Calculated properties

Crystal, Space group, Method, Result, measured
ordered Hf0.5Ti0.5Nb, "Fm-3m, No. 225", r²SCAN, density 9.16 g/cm³; decomposition energy ΔEd (compound minus competing phases) 149 meV atom⁻¹; density of states at the Fermi level 1.55 per eV per atom, -
CrReO4F2, P1, r2SCAN+U, density 5.75 g/cm³; decomposition energy ΔEd (compound minus competing phases) 8 meV atom⁻¹, -
CuBS2, "I-42d, No. 122", r²SCAN, density 4.09 g/cm³; cohesive energy per atom 4.44 eV per atom, -
ZrTeSe, "P3m1, No. 156", r2SCAN+D4, density 5.71 g/cm³; decomposition energy ΔEd (compound minus competing phases) 2 meV atom⁻¹; density of states at the Fermi level 0.04 per eV per atom, -
LiVH2, "C2/m, No. 12", r²SCAN, density 3.22 g/cm³; cohesive energy per atom 2.97 eV per atom; density of states at the Fermi level 0.20 per eV per atom, -
Dy3IrPt2Sn3, "P-62m, No. 189", r²SCAN, density 12.34 g/cm³; decomposition energy ΔEd (compound minus competing phases) -36 meV atom⁻¹; density of states at the Fermi level 0.40 per eV per atom, -
LaNI, C2/m, r²SCAN, density 5.61 g/cm³; decomposition energy ΔEd (compound minus competing phases) 56 meV atom⁻¹; cohesive energy per atom 4.87 eV per atom, -
KMn4AsSe3, Amm2, r2SCAN+rVV10, density 4.01 g/cm³; cohesive energy per atom 3.75 eV per atom, -
NbSiAs, "P4/nmm, No. 129", r²SCAN, density 6.69 g/cm³; decomposition energy ΔEd (compound minus competing phases) -73 meV atom⁻¹; cohesive energy per atom 5.30 eV per atom; density of states at the Fermi level 0.18 per eV per atom, -
Li2NiPb, "F-43m, No. 216", r²SCAN, density 7.61 g/cm³; decomposition energy ΔEd (compound minus competing phases) 85 meV atom⁻¹; cohesive energy per atom 2.85 eV per atom; density of states at the Fermi level 0.43 per eV per atom, -
Li5Pt, "P6/mmm, No. 191", r²SCAN, density 4.24 g/cm³; decomposition energy ΔEd (compound minus competing phases) 22 meV atom⁻¹; cohesive energy per atom 2.55 eV per atom; density of states at the Fermi level 0.21 per eV per atom, -
Ni5V2O8F4, "C2/m, No. 12", r2SCAN+rVV10, density 4.87 g/cm³; decomposition energy ΔEd (compound minus competing phases) 17 meV atom⁻¹; cohesive energy per atom 5.27 eV per atom, -
ordered Cs0.5K0.5H, "I4_1/amd, No. 141", r2SCAN+rVV10, density 2.68 g/cm³; decomposition energy ΔEd (compound minus competing phases) 28 meV atom⁻¹; cohesive energy per atom 1.87 eV per atom, -
Al4AsP3, P-4m2, PBEsol, density 2.719 g/cm³; mean distance to the closest neighbouring atom 2.384 Å; lattice parameter along the a axis 3.906 Å; c lattice constant 11.04 Å; mean distance d_avg of the 4 nearest atoms from the P site 2.377 Å, -
SrSO4·H2O, "P3_2, No. 145", r2SCAN+rVV10, density 3.31 g/cm³; cohesive energy per atom 4.66 eV per atom, -
LiPbLaCl6, "P3, No. 143", r2SCAN+rVV10, density 4.47 g/cm³; decomposition energy ΔEd (compound minus competing phases) 23 meV atom⁻¹; cohesive energy per atom 4.08 eV per atom, -
SrSn2Cl6, P212121, r2SCAN+rVV10, density 3.86 g/cm³; cohesive energy per atom 3.64 eV per atom, -
ZrAs, "Fm-3m, No. 225", r2SCAN+rVV10, density 6.84 g/cm³; decomposition energy ΔEd (compound minus competing phases) 63 meV atom⁻¹; cohesive energy per atom 5.81 eV per atom; density of states at the Fermi level 0.50 per eV per atom, -
NiAsP, "Cc, No. 9", r²SCAN, density 5.63 g/cm³; decomposition energy ΔEd (compound minus competing phases) 80 meV atom⁻¹; cohesive energy per atom 3.91 eV per atom, -
SiP2O7, P63/m, r²SCAN, density 2.89 g/cm³; decomposition energy ΔEd (compound minus competing phases) 6 meV atom⁻¹; cohesive energy per atom 5.63 eV per atom, "SiP2O7 (AIII, monoclinic, P21/c): density 3.046 g/cm³ (single crystal, X-ray density, X-ray diffraction)"
Au2InGa2, "P6_3/mmc, No. 194", r²SCAN, density 10.69 g/cm³; decomposition energy ΔEd (compound minus competing phases) -18 meV atom⁻¹; cohesive energy per atom 3.25 eV per atom; density of states at the Fermi level 0.32 per eV per atom, -
Mn5O8, C2/m, r²SCAN, density 5.00 g/cm³; decomposition energy ΔEd (compound minus competing phases) -13 meV atom⁻¹; cohesive energy per atom 5.06 eV per atom, "density 4.85 g/cm³ (monoclinic, 293 K)"
Li2SmErTe4, R-3m, optB86b-vdW, density 6.15 g/cm³; decomposition energy ΔEd (compound minus competing phases) 2 meV atom⁻¹, -
Sr4Pt3, "P4/mmm, No. 123", r²SCAN, density 7.83 g/cm³; decomposition energy ΔEd (compound minus competing phases) 72 meV atom⁻¹; cohesive energy per atom 4.22 eV per atom; density of states at the Fermi level 0.26 per eV per atom, -
YTi2O5F, "Cm, No. 8", r²SCAN, density 4.21 g/cm³; decomposition energy ΔEd (compound minus competing phases) 12 meV atom⁻¹; cohesive energy per atom 6.79 eV per atom, -
Lu6CoI12, "R-3, No. 148", r2SCAN+U+rVV10, density 6.48 g/cm³; decomposition energy ΔEd (compound minus competing phases) 54 meV atom⁻¹, -
Mn2CrOsO6, "R3, No. 146", r2SCAN+U, density 6.82 g/cm³; decomposition energy ΔEd (compound minus competing phases) 17 meV atom⁻¹, -
Ni4MnO5, "I4/mmm, No. 139", r2SCAN+U, density 6.45 g/cm³; decomposition energy ΔEd (compound minus competing phases) 20 meV atom⁻¹, -
AgNiF6, "P-1, No. 2", r2SCAN+U, density 4.75 g/cm³; decomposition energy ΔEd (compound minus competing phases) 30 meV atom⁻¹, -
Mg(BrO3)2, "P2_1/c, No. 14", r²SCAN, density 3.24 g/cm³; decomposition energy ΔEd (compound minus competing phases) 189 meV atom⁻¹; cohesive energy per atom 2.87 eV per atom, -
Li2Si3O7, "Aem2, No. 39", r2SCAN+rVV10, density 2.47 g/cm³; decomposition energy ΔEd (compound minus competing phases) 5 meV atom⁻¹; cohesive energy per atom 6.04 eV per atom, -
Sr2InWO6, P21/c, r2SCAN+U, density 7.09 g/cm³; decomposition energy ΔEd (compound minus competing phases) 34 meV atom⁻¹, -